With DFT-r2SCAN, we obtain for the V-Ga compound V3Ga2 (space group P4/mbm, #127) a volume of the unit cell of 139.7 Å³, a number of atoms in the cell of 10 and a volume per atom of 13.97 Å³.
Calculations on copper silver germanide (Cu4Ag4Ge) (space group I4/mmm, #139) with MS-B86bl yield a cell volume (Z = 2) of 263.0 Å³.
Calculations on barium cadmium arsenide (Ba2CdAs2) (space group Cmc2_1, #36) with r2SCANh yield a unit cell volume of 655.6 Å³ and a number of atoms in the cell of 20.
Calculations on 3R-copper aluminum oxide with DFT-PBEsol yield a unit cell volume (hexagonal axes) of 118.9 Å³, a number of formula units Z of 3 and a volume per atom of 9.912 Å³.
Calculations on the Ni-Ag-Sn compound NiAgSn8 (space group C222, #21) with MACE-MPA-0 (machine-learned potential) yield a cell volume V (Z = 2) of 496.4 Å³ and a volume per atom of 24.82 Å³.
Calculations on the Ni-Be compound NiBe9 (space group R3m, #160) with DFT-r2SCAN yield a cell volume V (hexagonal axes) of 250.2 Å³ and a number of formula units Z of 3.
Calculations on Sc2AlB6 (space group P6/mmm) with DFT-r2SCAN yield a unit-cell volume of 85.05 Å³ and a number of formula units Z of 1.
Calculations on HgGeSe (space group Pmn2_1, #31) with DFT-PBEsol yield a unit cell volume of 149.1 Å³ and a number of atoms in the cell of 6.
Calculations on lead tin sulfide (PbSn3S4) (space group Cmmm, #65) with DFT-r2SCAN yield a unit cell volume of 400.2 Å³, a number of formula units Z of 2 and a volume per atom of 25.01 Å³.
With DFT-r2SCAN, we obtain for scandium magnesium nitride (Sc3MgN) (space group Pm, #6) a volume of the conventional unit cell of 191.2 Å³ and a number of formula units Z of 2.
With r2SCAN+rVV10, we obtain for potassium sodium gallium phosphide (K2NaGaP2) (space group Ibam, #72) a unit cell volume of 597.6 Å³ and a number of formula units Z of 4.
With PET-MAD-S 1.6 (machine-learned potential), we obtain for the Ti-Zn-Al compound Ti5ZnAl4 (space group P4/mmm, #123) a volume of the unit cell (Z = 1) of 158.8 Å³ and a volume per atom of 15.88 Å³.
With PET-OMat-S (machine-learned potential), we obtain for the Ni-Zn-Sn compound NiZnSn2 (space group P-3m1, #164) a unit cell volume (Z = 1) of 78.88 Å³.
With r2SCAN+rVV10, we obtain for K3SbO (space group P3m1) a unit cell volume of 472.8 Å³ and a number of atoms in the cell of 15.
With vdW-DF3-opt1, we obtain for BaPbCl (space group R-3m) a cell volume V (hexagonal axes, Z = 6) of 617.0 Å³.
Calculations on zinc-blende GaP (space group F-43m) with SevenNet-0 (machine-learned potential) yield a cell volume V of 167.1 Å³, a number of formula units Z of 4 and a volume per atom of 20.88 Å³.
With DFT-r2SCAN, we obtain for NaSnAsTe (space group P3m1, #156) a volume of the unit cell of 123.3 Å³ and a number of formula units Z of 1.
Calculations on tantalum niobium silicide (Ta5NbSi4) (space group P4/m, #83) with PET-OMAD-S (machine-learned potential) yield a unit cell volume (10 atoms) of 154.7 Å³.
With DFT-r2SCAN, we obtain for the Zr-Pt-Al compound Zr6Pt16Al7 (space group Fm-3m, #225) a unit cell volume (Z = 4) of 1885 Å³.
Calculations on Zr2Co2NiIr (space group C2/m) with SevenNet-0 (machine-learned potential) yield a volume of the unit cell of 175.0 Å³ and a number of formula units Z of 2.
With DFT-HSE06, we obtain for Sr6YAl(BO3)6 (space group R-3, #148) a unit cell volume (hexagonal axes) of 1171 Å³, a number of formula units Z of 3 and a volume per atom of 12.20 Å³.
With HSE06+D3, we obtain for SmGaTe2 (space group R-3m) a unit-cell volume (hexagonal axes) of 359.0 Å³ and a number of formula units Z of 3.
Calculations on Ni2P (space group P-62m) with PET-OMat-S (machine-learned potential) yield a volume of the conventional unit cell of 99.95 Å³ and a number of formula units Z of 3.
Calculations on K4Ag2Au2Se3S (space group Imm2, #44) with DFT-r2SCAN yield a cell volume of 640.2 Å³ and a number of atoms in the cell of 24.